* BaAl₂Te₂Se₂ (space group Cccm), at 300 kelvin: r²SCAN+rVV10 phonon thermal conductivity along the a axis 2.4 W m-1 K-1, phonon thermal conductivity along b 1.1 W m-1 K-1, c-axis lattice thermal conductivity 1.1 W m-1 K-1
* TaCo₃ (space group P6₃/mmc): PET-OMat-S (machine-learned potential) ΔE_f -0.25 eV/atom
* Li4ScF7 (space group F-43m): r²SCAN+SOC spin splitting of the valence band 0.00 meV, conduction-electron spin splitting 0.00 meV
* Ba₂Pd₄SnSb₃ (space group P-4m2): r2SCAN cell volume per atom 24.4 Å^3/atom
* MnIr₃Al₄ (space group Pmmm): r2SCAN d_NN(Ir–Al) 2.59 Å, d_NN(Mn–Al) 2.59 Å
* Mg₂B₂O₅ (dimagnesium diborate) (space group P2₁/c): r2SCAN occupation n_2p per B atom 1.1, occupied B 2p band center relative to the valence band maximum -4.53 eV, occupation n_2p per O atom 5.1, occupied O 2p band center relative to the valence band maximum -2.71 eV
* La2Ni2Ga (space group P4/mbm), (100) surface, 3.6 Å film: PBEsol+DMFT maximum long-time d-shell magnetic moment in the paramagnetic phase 0.029 μB, maximum instantaneous local moment of a d shell 1.018 μB, m*/m_band 1.069
* Cs₂MgPbP₂ (space group P-4m2): r2SCAN ΔE_f -0.42 eV/atom
* zinc-blende ZnS (space group F-43m), Cl on S's site: r²SCAN with HSE06 band edges (+/0) charge transition level above the VBM 3.33 eV, (+/0) charge transition level below the CBM 0.04 eV [observed: ZnS (phase not stated): defect level below the conduction band = 100 meV (for Cl, donor, anion site)]
* Mg₂VPt₉ (space group P4/mmm): r2SCAN electric field gradient (EFG) V_zz at magnesium nuclei 0.11 ×10²¹ V/m², electric field gradient asymmetry η at the magnesium nucleus 0.00, Mg quadrupolar coupling magnitude 0.536 MHz, Mg NQR frequency ν_NQR (highest line) 0.161 MHz, electric field gradient (EFG) V_zz at vanadium nuclei -0.61 ×10²¹ V/m², electric field gradient asymmetry η at the vanadium nucleus 0.00
* CoNi14In (space group Amm2): r²SCAN+SOC total spin magnetisation (μ₀M_spin) 0.71 T
* YAgSnTe₃ (space group Cmcm): r²SCAN+rVV10 occupation n_4d per Ag atom 9.8, occupied Ag 4d band center relative to the valence band maximum -4.58 eV, occupation n_4d per Y atom 1.9, occupation n_5s per Sn atom 1.9, occupied Sn 5s band center relative to the valence band maximum -6.30 eV, occupation n_5p per Sn atom 1.7
* BaV₂O₆ (barium metavanadate) (space group C2/m): the Bethe-Salpeter equation (on r²SCAN's bands) S_1 exciton binding energy (BSE) 1.958 eV, E(first bright exciton) − E(S_1) 197 meV, energy of the first non-dark singlet exciton relative to the lowest singlet 10 meV, first bright exciton's total oscillator strength 0.20 per nm³, f_osc (first bright exciton, optimal polarization) 0.6 per nm³, E(S_1) − E(T_1) 174.0 meV
* CaPtO₃ (space group Pnma): r²SCAN shifted to the HSE06 gap refractive index n_a at 589 nm 3.25, refractive index along the b axis at 589 nm 3.03, refractive index along the c axis at 589 nm 3.14
* Ba₂SrAlGe₂ (space group Ibam): r2SCAN average volume of barium atoms by Bader partitioning 35.2 Å³, average volume of strontium atoms by Bader partitioning 24.1 Å³, average volume of aluminum atoms by Bader partitioning 13.0 Å³, average volume of germanium atoms by Bader partitioning 46.0 Å³
* F-43m SiGe(110)/F-43m GaSb(110) stack: r²SCAN+rVV10 with HSE06 band edges band offset VBM(SiGe) − VBM(GaSb) 0.204 eV, band offset CBM(SiGe) − CBM(GaSb) 0.598 eV
* Nb₄P₂S₂₁ (space group C2): HSE06 calculated smallest direct band-gap energy E_g,dir 2.17 eV, calculated band-gap energy (incl. SOC) 2.17 eV
* MgAu(SeO3)2 (space group C2/m): r²SCAN and HSE06 ε(0) 6.9
* BiCdSe₂Br (space group Pnma): r²SCAN+rVV10 rigidity modulus 17.4 GPa, elastic modulus (E) 45.8 GPa, Poisson ratio 0.32, volumetric mass density 6.86 g/cm³, bulk modulus B 40.9 GPa, universal anisotropic index 0.36
* C₆H₁₆CaN₁₄O₁₀ (space group P-1): HSE06 calculated band gap E_g 2.29 eV
* WPd₆Al (space group P4/mmm): r2SCAN resistivity–mean free path product along the worst axis 32.6 ×10⁻¹⁶ Ω m², current spin polarisation P 26 %
* Tl₃Sc₂PaS₆ (space group C2/m): r²SCAN+rVV10 ħω_p 2.04 eV, root-mean-square Fermi velocity 3.45 ×10⁵ m/s, ρ·λ 42.9 ×10⁻¹⁶ Ω m², smallest principal plasma frequency 1.16 eV, largest intraband plasma frequency 2.41 eV, ρ × λ (best axis) 31.0 ×10⁻¹⁶ Ω m²
* CuCr₄Se₈ (space group F-43m): r2SCAN (remark: metallic, and in good metals electrons carry most of the heat) K/G 2.22, longitudinal sound velocity v_L 4.06 km/s, shear wave velocity 2.15 km/s, mean sound velocity v_m 2.41 km/s, Debye temperature θ_D 261 K, glass limit of κ_lat 0.62 W m-1 K-1
* Mo₀.₈₇₅W₀.₁₂₅O₃ (space group P2₁/c), randomly substituted solid solution: r2SCAN mixing energy 1.2 meV per atom, alloy interaction parameter 0.045 eV per shared site, volumetric mass density 4.80 g/cm³, volume in excess of the Vegard's law prediction -0.1 %
* K(HF)(H₂PO₄) (space group P2₁/c): r2SCAN √⟨u²⟩ per Cartesian component for K at 298 K 0.163 Å, √⟨u²⟩ per Cartesian component for H at 298 K 0.182 Å, √⟨u²⟩ per Cartesian component for P at 298 K 0.125 Å, √⟨u²⟩ per Cartesian component for O at 298 K 0.153 Å, √⟨u²⟩ per Cartesian component for F at 298 K 0.212 Å
* Ge₂SbAs₃ (space group Pmc2₁): Meep, on r²SCAN+rVV10 with the gap of HSE06 wire grid polarizer contrast ratio at 365 nm 62.9 dB, transmission of the wire grid at 365 nm 58 %
* Ti₄InN (space group P2₁/m): HSE06 density of electronic states g(E) within roughly 0.4 eV on either side of the Fermi level 0.572 states/eV per atom
* BaSi(PO4)2 (space group C2/m), (100) surface, ending in O over O: r2SCAN outward displacement of the outermost O atoms relative to the slab centre 0.10 Å
* Cu₂Au₃In (space group Cmmm): r2SCAN ħω_p 8.01 eV, root-mean-square Fermi velocity 11.8 ×10⁵ m/s, ρ·λ 9.23 ×10⁻¹⁶ Ω m², smallest principal plasma frequency 7.93 eV, largest intraband plasma frequency 8.16 eV, ρ × λ (best axis) 8.77 ×10⁻¹⁶ Ω m²
* P-4m2 AlGaAs₂(100) [zincblende (110)]/F-43m CuBr(110) stack: r²SCAN+rVV10 (remark: not checked against measurements) band offset VBM(AlGaAs₂) − VBM(CuBr) -0.04 eV, band offset CBM(AlGaAs₂) − CBM(CuBr) 0.46 eV
* MgCdZn₂S₄ (space group I-4m2): PBEsol cell volume per atom 17.3 Å^3/atom
* HgMnTeO₆ (space group P312): r²SCAN+U average volume of mercury atoms by Bader partitioning 17.9 Å³, average volume of manganese atoms by Bader partitioning 6.7 Å³, average volume of tellurium atoms by Bader partitioning 8.6 Å³, average volume of oxygen atoms by Bader partitioning 13.0 Å³